{"compound": "IrMg7Pt2", "space_group": "P3m1, no. 156", "method": "r2SCAN", "unscreened free-electron (Drude) plasma energy [eV]": 5.05, "lowest bare plasma energy over all polarisations [eV]": 4.34, "lowest plasmon energy ħω_pl [eV]": 6.79, "quasi-static Q_LSPR (−ε_1/ε_2) at 633 nm": 0.69, "solar absorptance at zero transmittance [%]": 32, "VLT (10 nm film) [%]": 26}
{"compound": "ScTi3Pd12", "space_group": "P4/mmm", "method": "r2SCAN", "unscreened free-electron (Drude) plasma energy [eV]": 2.90, "lowest bare plasma energy over all polarisations [eV]": 2.64, "lowest plasmon energy ħω_pl [eV]": 9.19, "solar absorptance at zero transmittance [%]": 39, "VLT (10 nm film) [%]": 12, "hyperbolic spectral bandwidth Δ(ħω) [eV]": 0.00}
{"compound": "Ag5PtY6", "space_group": "Cmmm, no. 65", "method": "r2SCAN", "unscreened free-electron (Drude) plasma energy [eV]": 4.32, "lowest bare plasma energy over all polarisations [eV]": 4.17, "lowest plasmon energy ħω_pl [eV]": 11.56, "quasi-static Q_LSPR (−ε_1/ε_2) at 633 nm": 0.63, "solar absorptance at zero transmittance [%]": 38, "VLT (10 nm film) [%]": 53}
{"compound": "BNi3Zn2", "space_group": "C2/m, no. 12", "method": "r2SCAN", "unscreened free-electron (Drude) plasma energy [eV]": 5.03, "lowest bare plasma energy over all polarisations [eV]": 4.27, "lowest plasmon energy ħω_pl [eV]": 14.62, "quasi-static Q_LSPR (−ε_1/ε_2) at 633 nm": 0.38, "solar absorptance at zero transmittance [%]": 39, "VLT (10 nm film) [%]": 33}
{"compound": "La4In2C", "space_group": "I41/amd", "method": "r2SCAN", "unscreened free-electron (Drude) plasma energy [eV]": 2.36, "lowest bare plasma energy over all polarisations [eV]": 1.68, "lowest plasmon energy ħω_pl [eV]": 11.18, "quasi-static Q_LSPR (−ε_1/ε_2) at 633 nm": 0.15, "solar absorptance at zero transmittance [%]": 44, "VLT (10 nm film) [%]": 25}
{"compound": "Bi2Ca2Pd", "space_group": "C2/m, no. 12", "method": "r2SCAN+rVV10", "unscreened free-electron (Drude) plasma energy [eV]": 3.08, "lowest bare plasma energy over all polarisations [eV]": 2.01, "lowest plasmon energy ħω_pl [eV]": 11.05, "solar absorptance at zero transmittance [%]": 52, "VLT (10 nm film) [%]": 44, "hyperbolic spectral bandwidth Δ(ħω) [eV]": 0.00}
{"compound": "CrHfW", "space_group": "Imma, no. 74", "method": "r2SCAN", "unscreened free-electron (Drude) plasma energy [eV]": 3.90, "lowest bare plasma energy over all polarisations [eV]": 3.71, "lowest plasmon energy ħω_pl [eV]": 9.86, "solar absorptance at zero transmittance [%]": 38, "VLT (10 nm film) [%]": 12, "hyperbolic spectral bandwidth Δ(ħω) [eV]": 0.00}
{"compound": "TiFeGa2", "space_group": "P4/mmm", "method": "r2SCAN", "unscreened free-electron (Drude) plasma energy [eV]": 2.50, "lowest plasmon energy ħω_pl [eV]": 15.94, "quasi-static Q_LSPR (−ε_1/ε_2) at 633 nm": 0.02, "solar absorptance at zero transmittance [%]": 45, "VLT (10 nm film) [%]": 30, "hyperbolic spectral bandwidth Δ(ħω) [eV]": 0.00}
{"compound": "In3SbS2", "space_group": "Pmn21", "method": "r2SCAN+rVV10", "unscreened free-electron (Drude) plasma energy [eV]": 4.67, "lowest bare plasma energy over all polarisations [eV]": 3.13, "lowest plasmon energy ħω_pl [eV]": 14.55, "solar absorptance at zero transmittance [%]": 48, "VLT (10 nm film) [%]": 32, "hyperbolic spectral bandwidth Δ(ħω) [eV]": 0.00}
{"compound": "Sc4RhGa3", "space_group": "P4/mmm", "method": "r2SCAN", "unscreened free-electron (Drude) plasma energy [eV]": 3.54, "lowest bare plasma energy over all polarisations [eV]": 2.98, "lowest plasmon energy ħω_pl [eV]": 14.25, "quasi-static Q_LSPR (−ε_1/ε_2) at 633 nm": 0.03, "solar absorptance at zero transmittance [%]": 43, "VLT (10 nm film) [%]": 21}
{"compound": "Bi2Ca3InN", "space_group": "Immm, no. 71", "method": "r2SCAN+rVV10", "unscreened free-electron (Drude) plasma energy [eV]": 1.53, "lowest bare plasma energy over all polarisations [eV]": 1.26, "lowest plasmon energy ħω_pl [eV]": 12.10, "solar absorptance at zero transmittance [%]": 62, "VLT (10 nm film) [%]": 36, "hyperbolic spectral bandwidth Δ(ħω) [eV]": 0.00}
{"compound": "AsAu5Ca6", "space_group": "Immm, no. 71", "method": "r2SCAN", "unscreened free-electron (Drude) plasma energy [eV]": 3.82, "lowest bare plasma energy over all polarisations [eV]": 2.96, "lowest plasmon energy ħω_pl [eV]": 10.74, "quasi-static Q_LSPR (−ε_1/ε_2) at 633 nm": 0.39, "solar absorptance at zero transmittance [%]": 41, "VLT (10 nm film) [%]": 38}
{"compound": "Ga3Ni2", "space_group": "P-3m1, no. 164", "method": "r2SCAN", "unscreened free-electron (Drude) plasma energy [eV]": 5.54, "lowest bare plasma energy over all polarisations [eV]": 4.62, "lowest plasmon energy ħω_pl [eV]": 14.99, "solar absorptance at zero transmittance [%]": 45, "VLT (10 nm film) [%]": 25, "hyperbolic spectral bandwidth Δ(ħω) [eV]": 0.00}
{"compound": "Co6Ge6Tb", "space_group": "P6/mmm, no. 191", "method": "r2SCAN", "unscreened free-electron (Drude) plasma energy [eV]": 2.13, "lowest plasmon energy ħω_pl [eV]": 19.00, "solar absorptance at zero transmittance [%]": 46, "VLT (10 nm film) [%]": 25, "mean interband ε″ (800–2500 nm)": 43}
{"compound": "Cr4MoNb", "space_group": "F-43m, no. 216", "method": "r2SCAN", "unscreened free-electron (Drude) plasma energy [eV]": 3.68, "lowest plasmon energy ħω_pl [eV]": 10.69, "solar absorptance at zero transmittance [%]": 37, "VLT (10 nm film) [%]": 9, "mean interband ε″ (800–2500 nm)": 45}
{"compound": "Ag3AlCa2Zn4", "space_group": "P-4m2, no. 115", "method": "r2SCAN", "unscreened free-electron (Drude) plasma energy [eV]": 5.76, "lowest bare plasma energy over all polarisations [eV]": 4.19, "lowest plasmon energy ħω_pl [eV]": 10.73, "quasi-static Q_LSPR (−ε_1/ε_2) at 633 nm": 2.1, "solar absorptance at zero transmittance [%]": 20, "VLT (10 nm film) [%]": 39}
{"compound": "Ge2Pt7Sn", "space_group": "I4/mmm, no. 139", "method": "r2SCAN", "unscreened free-electron (Drude) plasma energy [eV]": 4.41, "lowest bare plasma energy over all polarisations [eV]": 4.27, "lowest plasmon energy ħω_pl [eV]": 17.18, "quasi-static Q_LSPR (−ε_1/ε_2) at 633 nm": 0.03, "solar absorptance at zero transmittance [%]": 41, "VLT (10 nm film) [%]": 19}
{"compound": "Sr2Ir4ZnGe3", "space_group": "P-4m2", "method": "r2SCAN", "unscreened free-electron (Drude) plasma energy [eV]": 3.56, "lowest bare plasma energy over all polarisations [eV]": 2.90, "lowest plasmon energy ħω_pl [eV]": 14.52, "solar absorptance at zero transmittance [%]": 43, "VLT (10 nm film) [%]": 23, "hyperbolic spectral bandwidth Δ(ħω) [eV]": 0.00}
{"compound": "PdPtZn", "space_group": "Cm, no. 8", "method": "r2SCAN", "unscreened free-electron (Drude) plasma energy [eV]": 5.73, "lowest bare plasma energy over all polarisations [eV]": 5.04, "quasi-static Q_LSPR (−ε_1/ε_2) at 633 nm": 0.52, "solar absorptance at zero transmittance [%]": 32, "VLT (10 nm film) [%]": 27, "hyperbolic spectral bandwidth Δ(ħω) [eV]": 0.00}
{"compound": "Ce2InNi2", "space_group": "P4/mbm, no. 127", "method": "r2SCAN", "unscreened free-electron (Drude) plasma energy [eV]": 2.63, "lowest bare plasma energy over all polarisations [eV]": 2.45, "lowest plasmon energy ħω_pl [eV]": 13.13, "solar absorptance at zero transmittance [%]": 42, "VLT (10 nm film) [%]": 22, "hyperbolic spectral bandwidth Δ(ħω) [eV]": 0.00}
{"compound": "AuSnTe3", "space_group": "P-1", "method": "r2SCAN+rVV10", "unscreened free-electron (Drude) plasma energy [eV]": 2.51, "lowest bare plasma energy over all polarisations [eV]": 0.47, "lowest plasmon energy ħω_pl [eV]": 15.40, "solar absorptance at zero transmittance [%]": 52, "VLT (10 nm film) [%]": 28, "hyperbolic spectral bandwidth Δ(ħω) [eV]": 0.11}
{"compound": "Pr3Tl", "space_group": "Pm-3m", "method": "r2SCAN", "unscreened free-electron (Drude) plasma energy [eV]": 3.25, "lowest plasmon energy ħω_pl [eV]": 10.59, "quasi-static Q_LSPR (−ε_1/ε_2) at 633 nm": 0.41, "solar absorptance at zero transmittance [%]": 39, "VLT (10 nm film) [%]": 24, "mean interband ε″ (800–2500 nm)": 39}
{"compound": "Y6Bi3SbTe2", "space_group": "C2/m", "method": "r2SCAN+rVV10", "unscreened free-electron (Drude) plasma energy [eV]": 3.79, "lowest bare plasma energy over all polarisations [eV]": 3.74, "lowest plasmon energy ħω_pl [eV]": 1.01, "width of the transparency window above the plasmon [eV]": 0.00, "solar absorptance at zero transmittance [%]": 62, "VLT (10 nm film) [%]": 40}
{"compound": "Ba3ScSe8Y3", "space_group": "R-3m, no. 166", "method": "r2SCAN+rVV10", "unscreened free-electron (Drude) plasma energy [eV]": 2.93, "lowest bare plasma energy over all polarisations [eV]": 2.83, "lowest plasmon energy ħω_pl [eV]": 1.32, "width of the transparency window above the plasmon [eV]": 1.72, "solar absorptance at zero transmittance [%]": 71, "VLT (10 nm film) [%]": 90}
{"compound": "BiHo", "space_group": "Fm-3m, no. 225", "method": "r2SCAN+rVV10", "unscreened free-electron (Drude) plasma energy [eV]": 2.38, "lowest plasmon energy ħω_pl [eV]": 13.10, "solar absorptance at zero transmittance [%]": 58, "VLT (10 nm film) [%]": 32, "mean interband ε″ (800–2500 nm)": 9.6}
{"compound": "Au5MgPd6", "space_group": "Immm, no. 71", "method": "r2SCAN", "unscreened free-electron (Drude) plasma energy [eV]": 5.09, "lowest bare plasma energy over all polarisations [eV]": 4.86, "quasi-static Q_LSPR (−ε_1/ε_2) at 633 nm": 0.42, "solar absorptance at zero transmittance [%]": 36, "VLT (10 nm film) [%]": 28, "hyperbolic spectral bandwidth Δ(ħω) [eV]": 0.00}
{"compound": "AgBa3O9Te2", "space_group": "P-3m1, no. 164", "method": "r2SCAN", "unscreened free-electron (Drude) plasma energy [eV]": 2.63, "lowest bare plasma energy over all polarisations [eV]": 1.61, "lowest plasmon energy ħω_pl [eV]": 1.32, "onset of interband transitions [eV]": 2.02, "width of the transparency window above the plasmon [eV]": 0.70, "solar absorptance at zero transmittance [%]": 75}
{"compound": "La2Sc2CSb2", "space_group": "I4/mmm", "method": "r2SCAN", "unscreened free-electron (Drude) plasma energy [eV]": 2.55, "lowest bare plasma energy over all polarisations [eV]": 2.21, "lowest plasmon energy ħω_pl [eV]": 14.35, "solar absorptance at zero transmittance [%]": 60, "VLT (10 nm film) [%]": 41, "hyperbolic spectral bandwidth Δ(ħω) [eV]": 0.00}
{"compound": "Ba2Bi2SSc2", "space_group": "I4/mmm, no. 139", "method": "r2SCAN+rVV10", "unscreened free-electron (Drude) plasma energy [eV]": 2.08, "lowest bare plasma energy over all polarisations [eV]": 1.53, "lowest plasmon energy ħω_pl [eV]": 11.10, "solar absorptance at zero transmittance [%]": 63, "VLT (10 nm film) [%]": 41, "hyperbolic spectral bandwidth Δ(ħω) [eV]": 0.00}
{"compound": "AmCsS2", "space_group": "R-3m, no. 166", "method": "r2SCAN+rVV10", "unscreened free-electron (Drude) plasma energy [eV]": 1.29, "lowest bare plasma energy over all polarisations [eV]": 0.28, "lowest plasmon energy ħω_pl [eV]": 18.70, "solar absorptance at zero transmittance [%]": 82, "VLT (10 nm film) [%]": 73, "hyperbolic spectral bandwidth Δ(ħω) [eV]": 0.13}
{"compound": "Ga2Pt8Ta", "space_group": "C2/m, no. 12", "method": "r2SCAN", "unscreened free-electron (Drude) plasma energy [eV]": 3.10, "lowest bare plasma energy over all polarisations [eV]": 2.86, "solar absorptance at zero transmittance [%]": 42, "VLT (10 nm film) [%]": 16, "hyperbolic spectral bandwidth Δ(ħω) [eV]": 0.00, "mean interband ε″ (800–2500 nm)": 41}
{"compound": "Ca2PdSi3", "space_group": "Fmmm", "method": "r2SCAN", "unscreened free-electron (Drude) plasma energy [eV]": 3.27, "lowest bare plasma energy over all polarisations [eV]": 2.21, "lowest plasmon energy ħω_pl [eV]": 14.28, "solar absorptance at zero transmittance [%]": 56, "VLT (10 nm film) [%]": 35, "hyperbolic spectral bandwidth Δ(ħω) [eV]": 0.00}